Within DFT (r2SCAN), Hf3Ti2Ir3 (P63/mcm) is found to have a conventional cell volume of 279.4 Å³ and a number of formula units Z of 2.

rock-salt VC (Fm-3m) was studied in revPBE, where its conventional cell volume (8 atoms) equals 73.09 Å³ and its volume per atom equals 9.136 Å³.

3R-YCuO2 was studied in DFT-PBEsol, where its conventional cell volume (hexagonal axes) equals 180.8 Å³ and its number of atoms in the cell equals 12.

Within DFT (r2SCAN), AlMg2F7 (P-1) is found to have a conventional cell volume (Z = 2) of 211.8 Å³ and a volume per atom of 10.59 Å³.